DFT results

When Zr<sub>4</sub>InN<sub>2</sub> [Cmcm, no. 63] is calculated with r2SCAN meta-GGA, the interband imaginary permittivity ε″ at 3 eV is 13 and the interband imaginary permittivity ε″ at 5 eV is 7.6.
We ran r2SCAN meta-GGA on LiY<sub>2</sub>Ti<sub>2</sub>O<sub>5</sub>S<sub>2</sub> [Immm, no. 71] and found that its interband imaginary permittivity ε″ at 0.5 eV is 2.0, its interband imaginary permittivity ε″ at 0.75 eV is 4.3, its interband imaginary permittivity ε″ at 1 eV is 4.6, its interband imaginary permittivity ε″ at 1.25 eV is 1.8, its interband imaginary permittivity ε″ at 1.5 eV is 0.23 and its interband imaginary permittivity ε″ at 2 eV is 0.07.
When Ca2NiSi2 [C2/m] is calculated with r2SCAN meta-GGA, the interband imaginary permittivity ε″ at 3 eV is 8.1 and the interband imaginary permittivity ε″ at 5 eV is 6.4.
When Sr<sub>2</sub>YHfAs<sub>4</sub> [P2/m, no. 10] is calculated with r²SCAN+rVV10, the interband imaginary permittivity ε″ at 3 eV is 5.4 and the interband imaginary permittivity ε″ at 5 eV is 8.5.
When HfNbC [Pmn2<sub>1</sub>, no. 31] is calculated with r2SCAN meta-GGA, the interband imaginary permittivity ε″ at 3 eV is 13 and the interband imaginary permittivity ε″ at 5 eV is 10.
When TmNi10Si2 [P4/nmm] is calculated with r2SCAN meta-GGA, the interband imaginary permittivity ε″ at 3 eV is 12 and the interband imaginary permittivity ε″ at 5 eV is 5.9.
We ran r²SCAN+rVV10 on AgTeSe [R3m] and found that its interband imaginary permittivity ε″ at 0.5 eV is 12, its interband imaginary permittivity ε″ at 0.75 eV is 9.4, its interband imaginary permittivity ε″ at 1 eV is 6.5, its interband imaginary permittivity ε″ at 1.25 eV is 7.2, its interband imaginary permittivity ε″ at 1.5 eV is 7.7 and its interband imaginary permittivity ε″ at 2 eV is 7.2.
When Zr<sub>6</sub>Ru<sub>5</sub>Pt [Immm, no. 71] is calculated with r2SCAN meta-GGA, the interband imaginary permittivity ε″ at 3 eV is 18 and the interband imaginary permittivity ε″ at 5 eV is 13.
When Zn<sub>7</sub>Al [I4/mmm, no. 139] is calculated with r2SCAN meta-GGA, the interband imaginary permittivity ε″ at 0.5 eV is 156, the interband imaginary permittivity ε″ at 0.75 eV is 36, the interband imaginary permittivity ε″ at 1 eV is 14, the interband imaginary permittivity ε″ at 1.25 eV is 7.4, the interband imaginary permittivity ε″ at 1.5 eV is 4.6 and the interband imaginary permittivity ε″ at 2 eV is 2.7.
We ran r2SCAN meta-GGA on VCoRhGe [I-4m2, no. 119] and found that its interband imaginary permittivity ε″ at 0.5 eV is 60, its interband imaginary permittivity ε″ at 0.75 eV is 49, its interband imaginary permittivity ε″ at 1 eV is 35, its interband imaginary permittivity ε″ at 1.25 eV is 29, its interband imaginary permittivity ε″ at 1.5 eV is 26 and its interband imaginary permittivity ε″ at 2 eV is 32.
When ordered Hf<sub>0.5</sub>Zr<sub>2.5</sub>Si<sub>2</sub> [P4/m, no. 83] is calculated with r2SCAN meta-GGA, the interband imaginary permittivity ε″ at 0.5 eV is 59, the interband imaginary permittivity ε″ at 0.75 eV is 36, the interband imaginary permittivity ε″ at 1 eV is 24, the interband imaginary permittivity ε″ at 1.25 eV is 19, the interband imaginary permittivity ε″ at 1.5 eV is 20 and the interband imaginary permittivity ε″ at 2 eV is 19.
We ran r2SCAN meta-GGA on Ba5Mg4Zn [P4/mmm] and found that its interband imaginary permittivity ε″ at 3 eV is 7.1 and its interband imaginary permittivity ε″ at 5 eV is 2.2.
We ran r2SCAN meta-GGA on Ca<sub>2</sub>NiAgN [P4/mmm, no. 123] and found that its interband imaginary permittivity ε″ at 3 eV is 7.9 and its interband imaginary permittivity ε″ at 5 eV is 3.4.
When CaYPtZn [Amm2, no. 38] is calculated with r2SCAN meta-GGA, the interband imaginary permittivity ε″ at 0.5 eV is 71, the interband imaginary permittivity ε″ at 0.75 eV is 67, the interband imaginary permittivity ε″ at 1 eV is 50, the interband imaginary permittivity ε″ at 1.25 eV is 34, the interband imaginary permittivity ε″ at 1.5 eV is 19 and the interband imaginary permittivity ε″ at 2 eV is 13.
We ran r2SCAN meta-GGA on VCoAl [Cmcm] and found that its interband imaginary permittivity ε″ at 0.5 eV is 55, its interband imaginary permittivity ε″ at 0.75 eV is 47, its interband imaginary permittivity ε″ at 1 eV is 37, its interband imaginary permittivity ε″ at 1.25 eV is 39, its interband imaginary permittivity ε″ at 1.5 eV is 34 and its interband imaginary permittivity ε″ at 2 eV is 22.
When Y3Rh9Ga3Si2 [P-62m] is calculated with r2SCAN meta-GGA, the interband imaginary permittivity ε″ at 0.5 eV is 56, the interband imaginary permittivity ε″ at 0.75 eV is 47, the interband imaginary permittivity ε″ at 1 eV is 35, the interband imaginary permittivity ε″ at 1.25 eV is 33, the interband imaginary permittivity ε″ at 1.5 eV is 24 and the interband imaginary permittivity ε″ at 2 eV is 21.
When vulcanite CuTe is calculated with r²SCAN+rVV10, the interband imaginary permittivity ε″ at 3 eV is 5.2 and the interband imaginary permittivity ε″ at 5 eV is 9.5.
We ran r²SCAN+rVV10 on Ag<sub>2</sub>HgGeSe<sub>4</sub> [I-42m, no. 121] and found that its interband imaginary permittivity ε″ at 3 eV is 4.9 and its interband imaginary permittivity ε″ at 5 eV is 6.7.
When YPdAuIn [F-43m, no. 216] is calculated with r2SCAN meta-GGA, the interband imaginary permittivity ε″ at 3 eV is 6.6 and the interband imaginary permittivity ε″ at 5 eV is 8.6.
When Y<sub>2</sub>NbRu<sub>5</sub>Si<sub>2</sub> [P4/mbm, no. 127] is calculated with r2SCAN meta-GGA, the interband imaginary permittivity ε″ at 0.5 eV is 26, the interband imaginary permittivity ε″ at 0.75 eV is 14, the interband imaginary permittivity ε″ at 1 eV is 17, the interband imaginary permittivity ε″ at 1.25 eV is 21, the interband imaginary permittivity ε″ at 1.5 eV is 18 and the interband imaginary permittivity ε″ at 2 eV is 22.
We ran r2SCAN meta-GGA on Ba<sub>4</sub>Zn<sub>3</sub>In [I4/mmm, no. 139] and found that its interband imaginary permittivity ε″ at 3 eV is 3.4 and its interband imaginary permittivity ε″ at 5 eV is 3.0.
When ScMo [Imma, no. 74] is calculated with r2SCAN meta-GGA, the interband imaginary permittivity ε″ at 3 eV is 21 and the interband imaginary permittivity ε″ at 5 eV is 11.
We ran r2SCAN meta-GGA on Ru<sub>2</sub>NbSi [P4/mmm, no. 123] and found that its interband imaginary permittivity ε″ at 3 eV is 22 and its interband imaginary permittivity ε″ at 5 eV is 14.
When BaAu<sub>2</sub>GaSn [I-4m2, no. 119] is calculated with r2SCAN meta-GGA, the interband imaginary permittivity ε″ at 3 eV is 7.2 and the interband imaginary permittivity ε″ at 5 eV is 5.7.
We ran r2SCAN meta-GGA on CoNiSi<sub>4</sub> [P4/mmm, no. 123] and found that its interband imaginary permittivity ε″ at 0.5 eV is 20, its interband imaginary permittivity ε″ at 0.75 eV is 25, its interband imaginary permittivity ε″ at 1 eV is 7.9, its interband imaginary permittivity ε″ at 1.25 eV is 4.8, its interband imaginary permittivity ε″ at 1.5 eV is 4.5 and its interband imaginary permittivity ε″ at 2 eV is 6.5.
When Zr3Cu2AuAl3 [P-62m] is calculated with r2SCAN meta-GGA, the interband imaginary permittivity ε″ at 3 eV is 14 and the interband imaginary permittivity ε″ at 5 eV is 11.
We ran r2SCAN meta-GGA on Sc<sub>5</sub>Mg<sub>2</sub>Pd<sub>2</sub>In [P4/mbm, no. 127] and found that its interband imaginary permittivity ε″ at 3 eV is 8.6 and its interband imaginary permittivity ε″ at 5 eV is 11.
We ran r2SCAN meta-GGA on PdZn<sub>15</sub> [P-6m2, no. 187] and found that its interband imaginary permittivity ε″ at 3 eV is 17 and its interband imaginary permittivity ε″ at 5 eV is 3.2.
When Hf<sub>4</sub>MoPd<sub>3</sub> [P4/mmm, no. 123] is calculated with r2SCAN meta-GGA, the interband imaginary permittivity ε″ at 0.5 eV is 88, the interband imaginary permittivity ε″ at 0.75 eV is 45, the interband imaginary permittivity ε″ at 1 eV is 25, the interband imaginary permittivity ε″ at 1.25 eV is 20, the interband imaginary permittivity ε″ at 1.5 eV is 18 and the interband imaginary permittivity ε″ at 2 eV is 17.
We ran r²SCAN+rVV10 on Ti<sub>3</sub>Te<sub>4</sub>Se<sub>2</sub> [P3m1, no. 156] and found that its interband imaginary permittivity ε″ at 0.5 eV is 9.3, its interband imaginary permittivity ε″ at 0.75 eV is 28, its interband imaginary permittivity ε″ at 1 eV is 23, its interband imaginary permittivity ε″ at 1.25 eV is 23, its interband imaginary permittivity ε″ at 1.5 eV is 14 and its interband imaginary permittivity ε″ at 2 eV is 7.4.
We ran r2SCAN meta-GGA on FePd2Pt2 [I4/mmm] and found that its interband imaginary permittivity ε″ at 3 eV is 12 and its interband imaginary permittivity ε″ at 5 eV is 5.5.
We ran r2SCAN meta-GGA on Ba<sub>2</sub>Pd<sub>4</sub>ZnGe<sub>3</sub> [P-4m2, no. 115] and found that its interband imaginary permittivity ε″ at 0.5 eV is 73, its interband imaginary permittivity ε″ at 0.75 eV is 51, its interband imaginary permittivity ε″ at 1 eV is 32, its interband imaginary permittivity ε″ at 1.25 eV is 21, its interband imaginary permittivity ε″ at 1.5 eV is 18 and its interband imaginary permittivity ε″ at 2 eV is 13.